First-principles data

| compound | space group | system | method | result |
|---|---|---|---|---|
| tetragonal double perovskite Sr2GaSbO6 | - | N_O, on the 4e position, fractional coordinates 0, 0, 0.25 | r²SCAN with HSE06 band edges | transition level above valence band (+1/0) 1.35 eV; transition level below conduction band (+1/0) 1.88 eV; transition level above valence band (0/-1) 2.24 eV; transition level below conduction band (0/-1) 0.99 eV |
| SrAg3Ge | P4/nmm | - | r2SCAN | nearest neighbours (Ag–Ge) 2.60 Å; nearest neighbours (Sr–Ag) 3.29 Å |
| BiFeO3 | C2/c | - | r²SCAN+U shifted to the HSE06 gap | onset of direct absorption at 1 per μm 3.49 eV; calculated onset above band gap 0.13 eV; onset of direct absorption at 10 per μm 3.66 eV; direct absorption at 589 nm 0.00 per μm; efficiency of an ideal solar cell 0.5 μm thick by direct absorption 1.3 % |
| Rb2ScPuS4 | No. 10 | - | r²SCAN+rVV10 | electrons per atom (filled shells, Rb 4p) 6.0; band centre from the valence band top (filled shells, Rb 4p) -11.76 eV; electrons per atom (filled shells, Sc 3d) 1.5; electrons per atom (filled shells, Pu 6d) 2.1; electrons per atom (filled shells, Pu 5f) 5.3; band centre from the valence band top (filled shells, Pu 5f) -0.65 eV |
| Ag8Cr3O12I2 | No. 176 | - | r²SCAN shifted to the HSE06 gap | calculated onset above band gap 0.12 eV; onset of direct absorption at 10 per μm 2.82 eV; direct absorption at 589 nm 0.00 per μm; efficiency of an ideal solar cell 0.5 μm thick by direct absorption 10.5 % |
| Al5N3PAs | No. 44 | - | r2SCAN | energy of formation -1.0 eV per atom |
| NaLiCdO2 | No. 156 | (11-20) in-plane biaxial strain of +3%, no out-of-plane cell relaxation | r²SCANh | calculated band gap 2.1 eV |
| MgHgSi2As4 | No. 82 | - | r2SCAN | calculated least direct gap 1.14 eV; calculated band gap with spin-orbit coupling 1.08 eV |
| Fe2Se | No. 63 | - | r²SCAN with spin–orbit coupling | orbital moments (spins along a, Se) -0.006 μB |
| Sc2Ru3Sn5 | No. 217 | - | r2SCAN | quadrupole coupling size (Ru) 90.8 MHz; highest NQR line (Ru) 27.2 MHz |
| BaCaF4 | P4/mmm | - | HSE06 | calculated band gap 8.2 eV |
| CaLa2Al9 | No. 166 | - | r2SCAN | colour CIELAB (L*) 85; colour CIELAB (a*) 1; colour CIELAB (b*) 1; colour CIELAB (C*) 2 |